Computed values

C$_2$Li$_2$MgO$_6$ (P-3, no. 147) / PBE0 / net magnetization: 0.00 Bohr magnetons per atom